Cd6SeSTe4 (space group P3) was studied in PBE, where its volume of the conventional unit cell equals 405.4 Å³, its number of formula units Z equals 1 and its volume per atom equals 33.79 Å³.
Ti3InO (space group Pm-3m) was studied in PBEsol, where its volume of the conventional unit cell (Z = 1) equals 71.55 Å³.
CoAl (space group R-3m) was studied in PBE, where its volume of the conventional unit cell (hexagonal axes, Z = 6) equals 155.8 Å³ and its volume per atom equals 12.98 Å³.
Within PBEsol, CsCl-type MnRh is found to have a volume of the conventional unit cell of 26.67 Å³ and a number of atoms in the cell of 2.
Within r2SCAN, TlCd2GaTe4 (space group Ama2) is found to have a volume of the conventional unit cell of 1112 Å³ and a number of atoms in the cell of 32.
NiCoPt2O6 (space group Cmmm) was studied in HSE06, where its volume of the conventional unit cell (Z = 2) equals 209.2 Å³.
Within r²SCAN+rVV10, ReW2Ni12 (space group I4/m) is found to have a volume of the conventional unit cell (Z = 2) of 335.5 Å³.
Within r²SCAN+rVV10, SrI2 (space group Fm-3m) is found to have a volume of the conventional unit cell (Z = 4) of 506.8 Å³.
Ta2MoN3 (space group P-6m2) was studied in r2SCAN, where its volume of the conventional unit cell equals 63.38 Å³ and its number of formula units Z equals 1.
Within Stillinger-Weber (force field), Zn2Cd2S2SeTe (space group Fmm2) is found to have a volume of the conventional unit cell of 803.3 Å³ and a number of formula units Z of 4.
β-BaZrP2O8 was studied in MACE-MPA-0 (machine-learned potential), where its volume of the conventional unit cell (Z = 1) equals 191.0 Å³ and its volume per atom equals 15.92 Å³.
PNO2F6 (space group C2/m) was studied in HSE06+D3 (remark: doubtful: two programs disagree under rVV10), where its volume of the conventional unit cell equals 243.2 Å³ and its number of atoms in the cell equals 20.
Within r²SCAN+rVV10, Na2Sn(OH)6 (space group R-3) is found to have a volume of the conventional unit cell (hexagonal axes) of 416.2 Å³, a number of atoms in the cell of 45 and a volume per atom of 9.250 Å³.
Sc2SbBi (space group P63/mmc) was studied in PET-OMat-S (machine-learned potential), where its volume of the conventional unit cell (Z = 2) equals 214.7 Å³.
Within HSE06, scheelite HfGeO4 is found to have a volume of the conventional unit cell of 247.4 Å³, a number of atoms in the cell of 24 and a volume per atom of 10.31 Å³.
Fe8Co3Ni (space group P-3m1) was studied in r2SCAN, where its volume of the conventional unit cell (12 atoms) equals 137.5 Å³.